Computed values

1. La3Au4Si4 (space group Immm): r2SCAN E_above_hull 106 meV per atom, cohesive energy (E_coh) 4.75 eV atom⁻¹, DOS at the Fermi level 0.26 per eV per atom, bare Sommerfeld coefficient 6.8 mJ/(mol K²), ρ 9.38 g/cc, spin-orbit-corrected formation energy per atom -0.756 eV atom⁻¹
2. B2 rhodium aluminide (RhAl): PBEsol+DMFT electronic specific heat coefficient C_el/T 1.176 mJ/(mol K²)
3. HfNbZn4 (space group F-43m): r2SCAN E_above_hull 13 meV per atom, cohesive energy (E_coh) 3.36 eV atom⁻¹, DOS at the Fermi level 0.51 per eV per atom, bare Sommerfeld coefficient 7.20 mJ/(mol K²), ρ 9.55 g/cc, spin-orbit-corrected formation energy per atom -0.246 eV atom⁻¹
4. CuZr2O5 (space group Cmmm, orthorhombic): PET-OMat, harmonic, at constant volume, on a structure that the potential relaxed and DFT didn't harmonic vibrational heat capacity at T = 298 K using a machine-learning force field (MLFF) 159.2 J/(mol K)
5. VNbCN (space group P4/nmm, tetragonal): PBEsol+DMFT electronic specific heat coefficient C_el/T 6.116 mJ/(mol K²)
6. Y2Fe3Co (space group R-3m, rhombohedral): r2SCAN E_above_hull 41 meV per atom, cohesive energy (E_coh) 4.54 eV atom⁻¹, DOS at the Fermi level 0.29 per eV per atom, bare Sommerfeld coefficient 4.08 mJ/(mol K²), ρ 6.81 g/cc
7. WCu2Co (space group R-3m, rhombohedral): PBEsol+DMFT electronic specific heat coefficient C_el/T 48.36 mJ/(mol K²)
8. Nb6Zn6N (space group Fd-3m): r2SCAN E_above_hull 0.0 meV per atom, cohesive energy (E_coh) 4.47 eV atom⁻¹, DOS at the Fermi level 0.37 per eV per atom, bare Sommerfeld coefficient 11.3 mJ/(mol K²), ρ 8.44 g/cc
9. MgPd15Sb4 (space group P4/mmm, tetragonal): r2SCAN E_above_hull 35 meV per atom, cohesive energy (E_coh) 4.07 eV atom⁻¹, DOS at the Fermi level 0.41 per eV per atom, bare Sommerfeld coefficient 19.2 mJ/(mol K²), ρ 10.9 g/cc, spin-orbit-corrected formation energy per atom -0.397 eV atom⁻¹
10. IrPd2NiSi4 (space group Pm, monoclinic): PBEsol+DMFT electronic specific heat coefficient C_el/T 4.760 mJ/(mol K²)
11. CrRuTe3 (space group Pm, monoclinic): PET-OMat, harmonic, at constant volume, on a structure that the potential relaxed and DFT didn't harmonic vibrational heat capacity at T = 298 K using a machine-learning force field (MLFF) 119.5 J/(mol K)
12. Sr2PtRuO6 (space group C2/m): r2SCAN molar heat capacity at constant volume at 50 K 39 J/(mol K), molar heat capacity at constant volume at 100 K 95 J/(mol K), molar heat capacity at constant volume at 200 K 165 J/(mol K), molar heat capacity at constant volume at 298 K 199 J/(mol K), molar heat capacity at constant volume at 600 K 234 J/(mol K), molar heat capacity at constant volume at 1000 K 244 J/(mol K)